According to r2SCAN, the Re_Ru defect in RuLaCa2O6 (R-3, #148) (on 1 of 4 sublattice sites) (remark: doubtful: two programs disagree under PBEsol) has an energy of substitution of -1.5 eV.

According to r²SCAN+SOC, the Ga_Si defect (next to 6 Pd and 3 Zr) in PdZrSi (P31m, #157) (on 1 of 9 sublattice sites) (remark: doubtful: it includes the strain energy of another functional's geometry) has an energy of substitution of 0.5 eV.

At the PBEsol level, the Cl_Se defect in SnAuScS2Se (Cmcm, #63) (on 1 of 6 sublattice sites) (remark: doubtful) shows an energy of substitution of -0.7 eV.

At the LDA level, the S_Te defect (site 3 of 3) in SnAg2Te3 (Cc, #9) (on 1 of 18 sublattice sites) shows an energy of substitution of -0.7 eV.

At the PET-MAD-S 1.6 (machine-learned potential) level, the Bi_P defect in Rh3P2 (C222, #21) (on 1 of 12 sublattice sites) shows an energy of substitution of 2.2 eV.

At the PET-OMat-S (machine-learned potential) level, the Cr_Mo defect (site 3 of 4) in Mo2SSe3 (Pmm2, #25) (on 1 of 8 sublattice sites) (remark: doubtful: it includes the strain energy of another functional's geometry) shows an energy of substitution of 0.7 eV.